Calculated properties

r²SCAN + spin-orbit coupling predicts that C<sub>6</sub>H<sub>4</sub>IN<sub>3</sub> in P2<sub>1</sub>/c, No. 14 has a spin splitting ΔE<sub>VB</sub> of 0.00 meV, a valence-band spin-splitting constant of 0.00 eV Å, a CB spin splitting of 0.00 meV and a spin-splitting parameter α of the conduction band of 0.00 eV Å.

r²SCAN + spin-orbit coupling predicts that C<sub>6</sub>H<sub>6</sub>N<sub>4</sub>S<sub>2</sub> in P2<sub>1</sub>/c, No. 14 has a spin splitting ΔE<sub>VB</sub> of 0.00 meV, a valence-band spin-splitting constant of 0.00 eV Å, a CB spin splitting of 0.00 meV and a spin-splitting parameter α of the conduction band of 0.00 eV Å.

r²SCAN + spin-orbit coupling gives CsScS<sub>2</sub>O<sub>8</sub> in P-3m1, No. 164 a spin splitting ΔE<sub>VB</sub> of 0.00 meV, a valence-band spin-splitting constant of 0.00 eV Å, a CB spin splitting of 0.00 meV and a spin-splitting parameter α of the conduction band of 0.00 eV Å.

r²SCAN + spin-orbit coupling predicts that aluminum tin antimonide (AlSn<sub>4</sub>Sb<sub>5</sub>) in R3m, No. 160 has a spin splitting ΔE<sub>VB</sub> of 50 meV, a CB spin splitting of 0.00 meV and a spin-splitting parameter α of the conduction band of 0.17 eV Å.

r²SCAN + spin-orbit coupling predicts that Y6MgSi2Se14 in P3 has a spin splitting ΔE<sub>VB</sub> of 32 meV, a valence-band spin-splitting constant of 0.29 eV Å and a CB spin splitting of 0.00 meV.

r²SCAN + spin-orbit coupling predicts that lithium lanthanum bismuth selenide (Li<sub>2</sub>LaBiSe<sub>4</sub>) in P2/m, No. 10 has a spin splitting ΔE<sub>VB</sub> of 0.00 meV, a valence-band spin-splitting constant of 0.00 eV Å, a CB spin splitting of 0.00 meV and a spin-splitting parameter α of the conduction band of 0.00 eV Å.

r²SCAN + spin-orbit coupling gives Mg4TeSe3 in R3m a spin splitting ΔE<sub>VB</sub> of 0.00 meV and a CB spin splitting of 0.00 meV.

r²SCAN + spin-orbit coupling gives SbSiSe3 in R-3 a spin splitting ΔE<sub>VB</sub> of 0.00 meV, a valence-band spin-splitting constant of 0.00 eV Å, a CB spin splitting of 0.00 meV and a spin-splitting parameter α of the conduction band of 0.00 eV Å.